DFT results

With vdW-DF3-opt2, we obtain for bcc chromium a lattice constant a of 2.836 Å. In experiments on Cr (Im-3m), a = 2.885 Å (bcc, 293 K).
With r²SCAN with hybrid band edges, we obtain for a GaN channel with an a-Hf₀.₆Sc₀.₄O₁.₈ dielectric (remark: a learned potential made the glass) a hole barrier of 0.957 eV.
Calculations on Li_Mg in tetragonal Mg₂CdZnO₄ (magnesium cadmium zinc oxide) (space group #121) with r²SCAN with HSE06 band edges (remark: further charges may be stable) yield a zero phonon line (electron capture at charge 0) of 1.93 eV, a relaxation energy (electron capture at charge 0) of 0.84 eV, a mean phonon energy (electron capture at charge 0) of 49 meV, a lower bound on the Huang Rhys factor (electron capture at charge 0) of 17.2, a classical barrier to nonradiative capture (electron capture at charge 0) of 0.35 eV and an emission peak if radiative (electron capture at charge 0) of 1.09 eV.
Calculations on cubic CuCdSbSe₃ (space group #198) with r²SCAN+rVV10 yield a density of 5.31 g/cm³ and a cohesive energy of 3.00 eV/atom.
With r²SCAN+rVV10, we obtain for R3m InSe(0001) on Pa-3 MgTe2(110) a work of separation of 0.210 J/m², a shortest distance across of 3.14 Å and an interface dipole of -0.112 eV.
With DFT-r2SCAN, we obtain for orthorhombic Ag₄Zn₈Ge (silver zinc germanide) (space group #25) a permittivity at 633 nm (ε1) of -20 and a permittivity at 633 nm (ε2) of 20.
With DFT-r2SCAN, we obtain for Li3In3RhO8 (space group R-3m) an electron effective mass of 2.60 m_e.
With DD-PBE0, we obtain for LiCdSeCl (space group R3m) (on the lattice of LiMgSeCl) a theoretical smallest direct gap of 3.052 eV.
Calculations on K2Ag2ThTe4 (space group C2/m) with r²SCAN+rVV10 yield an elastic constant (C44) of 10.1 GPa, an elastic constant (C55) of 14.4 GPa, an elastic constant (C66) of 15.8 GPa, an elastic constant (C15) of 0.6 GPa, an elastic constant (C25) of -1.0 GPa and an elastic constant (C35) of -1.7 GPa.
With DFT-HSE06, we obtain for orthorhombic Rb₂Pa₂S₅ (rubidium protactinium sulfide) (space group #64) a sizes of the largest moments within atomic spheres (Pa) of 0.85 μB.
Calculations on rhombohedral SrRh₃Si₇ (strontium rhodium silicide) (space group #167) with DFT-r2SCAN yield a colour CIELAB (L*) of 73, a colour CIELAB (a*) of 1, a colour CIELAB (b*) of -5 and a colour CIELAB (C*) of 5.
With HISS, we obtain for tetragonal In₆P₂As₃Sb (space group #115) a theoretical band gap of 0.84 eV.
With r²SCAN+U, we obtain for rhombohedral SrNi(SeO₄)₂ (space group #148) an elastic constant (C11) of 129 GPa, an elastic constant (C12) of 47.0 GPa, an elastic constant (C13) of 36.7 GPa, an elastic constant (C33) of 74.5 GPa, an elastic constant (C44) of 38.5 GPa and an elastic constant (C14) of 12.4 GPa.
Calculations on hexagonal Mn₃Al₁₀ intermetallic (space group #194) (300 K) with DFT-r2SCAN yield a cubic forces at classical thermal displacements percent of harmonic of 15, a four phonon percent of heat carrying phonons scattering of 6 and a tunnelling percent of conductivity of 6.
With DFT-r2SCAN, we obtain for the (101̄0) surface plane of hexagonal ScMgAu₂Si₂ (scandium magnesium gold silicide) (space group #187) (top layer Mg (out of ScMg), then 2 Au and, on the other side, top layer Sc (out of ScMg), then 2 Si) a mean surface energy of 1.32 J/m² and a mean tensile surface stress averaged over directions of -0.8 N/m.
Calculations on tetragonal IrAgZn₂ intermetallic (space group #123) with DFT-r2SCAN yield a states at the Fermi level of 0.26 per eV per atom.